Calculated properties

Compound  Space group  System  Method  Remark  Result
α-gadolinium molybdate  -  temperature: 300  Boltzmann equation in PET-OMat, on a structure that the potential relaxed and DFT didn't  without scattering by spins  direction-averaged lattice thermal conductivity at 300 K from the phonon BTE with a machine-learning interatomic potential 1.93 W/m·K; BTE-calculated κ_latt in the direction of easiest heat flow at 300 K (ML interatomic potential) 2.18 W/m·K; lattice thermal conductivity along the least conductive direction at 300 K (BTE, machine-learned potential) 1.73 W/m·K; κL,max/κL,min at 300 K (MLIP, BTE) 1.26; isotopically pure mean κL at 300 K (MLIP, BTE) 1.94 W/m·K; κL along a at 300 K (MLIP, BTE) 2.17 W/m·K
BaSr8  I4/mmm  -  r2SCAN  -  orbital-resolved DOS at EF for Ba 5d (eV⁻¹ per Ba atom) 0.92; orbital-resolved DOS at EF for Sr 4d (eV⁻¹ per Sr atom) 0.57
Zr2Nb3Ru  P6_3/mmc  -  r2SCAN  -  average net Bader charge per Zr atom 1.24 e; average net Bader charge per Nb atom -0.17 e; average net Bader charge per Ru atom -1.96 e
Y2Zr4Zn3N3  C2/c  -  r2SCAN  -  shortest Zr–N distance 2.22 Å; shortest Y–N distance 2.48 Å; closest Zn–Zn contact distance 2.86 Å